Computed values

crystal  space group  system  method  remark  result
lanthanum manganese iron carbide (LaMnFeC2)  No. 119  -  r²SCAN  -  absorption of a small sphere in water (400 to 700 nm) 18 μm²/μm³; absorption of a small sphere in water (700 to 1350 nm) 5.7 μm²/μm³
barium silver antimonide (Ba2AgSb)  No. 225  silver-site vacancy, optimal growth conditions for forming the defect  r2SCAN+rVV10 with HSE06 band edges  -  formation energy with Fermi level in mid gap -0.17 eV
ScMg12 intermetallic  No. 139  -  r²SCAN  -  states at the Fermi level 0.42 per eV per atom
yttrium copper germanide (Y2CuGe4)  No. 38  -  r²SCAN  -  mean Bader charge (Y) 1.67 e; mean Bader charge (Cu) -0.40 e; mean Bader charge (Ge) -0.73 e
CaYCu2Ge2  P-3m1  (11-20) surface, 8.4 Å film  r2SCAN+SOC  doubtful: it includes the strain energy of another functional's geometry  surface energy 1.4 J/m²
orthorhombic perovskite ZrSrO3  No. 62  chlorine at the oxygen position, direct coordinates 0.48 0.25 0.57, Wyckoff symbol 4c  HSE  further charges may be stable  transition level above valence band (+1/0) 5.31 eV; transition level below conduction band (+1/0) 0.00 eV
LaZr2Zn intermetallic  No. 99  -  r²SCAN  -  states at the Fermi level 1.15 per eV per atom
InSeI  No. 156  lattice parameters set to InSeBr values  HSE06+D3  -  mean electron mass 0.35 electron masses
zirconium niobium rhenium sulfide (ZrNb2ReS8)  No. 156  -  rVV10  -  lowest optical phonon at the zone centre (negative if imaginary) 14.43 cm⁻¹
BeAg2GeO4  No. 82  -  r2SCAN with spin–orbit coupling  The undoped crystal's own electrons and holes change the coefficient by 10 μV/K or more up to 10¹⁹ per cm³ at 900 K, and the second set's often at heavier doping and lower temperature too. Those values, of which some even have their sign reversed, hang on the gap, and on giving electrons and holes the same relaxation time. r2SCAN usually makes a gap too narrow. HSE06 gives these bands a gap of 2.16 eV  undoped Seebeck coefficient (a, 600 K) -642 μV/K; undoped Seebeck coefficient (a, 900 K) -443 μV/K; undoped Seebeck coefficient (c, 600 K) -796 μV/K; undoped Seebeck coefficient (c, 900 K) -527 μV/K
Ca2YPaN4  P2/m  -  r²SCAN  -  nearest neighbours (Pa–N) 2.27 Å; nearest neighbours (Y–N) 2.41 Å; nearest neighbours (Ca–N) 2.51 Å
SnY electrode on amorphous ZrO2  -  -  r2SCAN with HSE06 band edges  a learned potential made the glass; doubtful  hole barrier 4.306 eV